Computed values

[RPBE] Cu₂Mg₃ in #213: H adsorption energy (RPBE) = -0.26 eV, O adsorption energy (RPBE) = -1.94 eV, hydrogen adsorption energy minus oxygen adsorption energy calculated with the RPBE functional = 1.68 eV
[RPBE] LiCo3Ga4 in Im-3m, (110) surface: H adsorption energy (RPBE) = -0.29 eV
[RPBE] Pt₄Si(113) surface in #129: H adsorption energy (RPBE) = -0.494 eV, CO adsorption energy (RPBE) = -1.64 eV, relative adsorption energy Ead(H) − Ead(CO) at the RPBE level = 1.15 eV